| compound | symmetry | theory | remark | result |
|---|---|---|---|---|
| GeHfPd | P6_3mc, no. 186 | LDA | - | unit cell volume (Z = 2) 99.83 Å³ |
| HfZrI8 | P2 | PET-MAD-S 1.6+D3(BJ) (machine-learned potential) | - | cell volume 401.2 Å³; number of formula units Z 1 |
| Al2WZr2 | P4/mbm, no. 127 | PBEsol | - | cell volume V (Z = 2) 181.4 Å³ |
| Hg2SSe | R-3m | PBE | - | volume of the conventional unit cell (hexagonal axes) 276.8 Å³; number of atoms in the cell 12 |
| orthorhombic perovskite O3SrZr | Pnma, no. 62 | HSE06 | - | cell volume V (Z = 4) 275.8 Å³ |
| Rb2FeTiO4 | Cmc21 | r2SCAN+U | - | unit cell volume 592.6 Å³; number of atoms in the cell 32 |
| CaMo2O8Sr | I-4, no. 82 | SevenNet-l3i5 (machine-learned potential) | - | unit-cell volume 346.9 Å³; number of atoms in the cell 24 |
| Ag3AlCa2Zn4 | P-4m2, no. 115 | r²SCAN | - | cell volume (10 atoms) 199.0 Å³ |
| Sb2SrZn | Pnma, no. 62 | r²SCAN | - | unit cell volume 450.6 Å³; number of formula units Z 4 |
| In3Al4As3Sb4 | R3m | PBE | - | cell volume (hexagonal axes, Z = 3) 1253 Å³ |
| Nd3Th8 | R-3m, no. 166 | r²SCAN | - | unit cell volume (hexagonal axes) 1079 Å³; number of atoms in the cell 33; volume per atom 32.70 Å³ |
| S2Se2TiZr | P2/m, no. 10 | SCAN+rVV10 | - | conventional cell volume 134.5 Å³; number of atoms in the cell 6; volume per atom 22.41 Å³ |
| BaCaCu8P4 | C2/m, no. 12 | PBEsol | - | unit cell volume (28 atoms) 441.3 Å³ |
| F8Fe8Mg3O32S8Ti | P1, no. 1 | r2SCAN+U | - | unit cell volume (60 atoms) 733.8 Å³ |
| Pd2TlY | Fm-3m, no. 225 | r²SCAN | - | cell volume 314.2 Å³; number of atoms in the cell 16 |
| GeHfN4Sn2 | Cm, no. 8 | HSE06 | - | unit cell volume (16 atoms) 245.1 Å³ |
| N3NbTaTi | Imm2, no. 44 | PBE | - | unit-cell volume (Z = 2) 124.8 Å³ |
| Cl2Mn | C2/m, no. 12 | rVV10 | - | unit cell volume 136.1 Å³; number of atoms in the cell 6 |
| L10 FePd | - | MACE-MPA-0 (machine-learned potential) | - | cell volume 28.05 Å³; number of formula units Z 1 |
| NbAu7 | Fm-3m | r²SCAN | - | conventional cell volume (32 atoms) 569.0 Å³; volume per atom 17.78 Å³ |
| LiMgPdSb | F-43m | PET-OMAD-S (machine-learned potential) | - | cell volume V 270.8 Å³; number of formula units Z 4; volume per atom 16.93 Å³ |
| SSe2TeZn4 | I-42m, no. 121 | HSE06 | - | unit-cell volume 377.9 Å³; number of atoms in the cell 16; volume per atom 23.62 Å³ |
| NaSbF4 | P21/c | r2SCAN+rVV10 | - | volume of the unit cell 351.8 Å³; number of formula units Z 4; volume per atom 14.66 Å³ |
| Cu2HgS4Sn | Fmm2, no. 42 | PBEsol | - | volume of the unit cell 668.1 Å³; number of atoms in the cell 32; volume per atom 20.88 Å³ |
| GeO8SiSn2 | Imm2, no. 44 | r²SCAN | - | cell volume V 247.7 Å³; number of formula units Z 2 |
| RbVCl3 | P63/mmc | LDA | not the ground state | unit cell volume (Z = 2) 226.1 Å³ |
| AlGaO3 | Cm, no. 8 | PBE | - | unit-cell volume 206.4 Å³; number of atoms in the cell 20 |
| Cd2Hg2S5Sn | Imm2, no. 44 | PBEsol | - | unit-cell volume 529.5 Å³; number of formula units Z 2; volume per atom 26.47 Å³ |
| In5Au2Sb7 | R3m | MACE-MPA-0 (machine-learned potential) | - | volume of the unit cell (hexagonal axes) 1438 Å³; number of formula units Z 3 |
| N3NbTi2 | P-3m1, no. 164 | SevenNet-0 (machine-learned potential) | - | unit cell volume (6 atoms) 60.79 Å³; volume per atom 10.13 Å³ |
| Hf2InMn | P4/mmm, no. 123 | AM05 | - | unit cell volume (Z = 1) 73.05 Å³ |
| Pd4SbSi | Pnma, no. 62 | r²SCAN | - | volume of the unit cell 382.6 Å³; number of formula units Z 4 |